[GGA-PBE] orthorhombic DyNiSi in Pnma (remark: 4f levels left out): theoretical lowest unoccupied minus highest occupied band energy on the Brillouin-zone sampling grid (can exceed the band gap, 0 if smaller than 0.1 eV) = 0.00 eV
[PBE+U] monoclinic OsNi2GaO6 in P21/c: theoretical lowest unoccupied minus highest occupied band energy on the Brillouin-zone sampling grid (can exceed the band gap, 0 if smaller than 0.1 eV) = 0.34 eV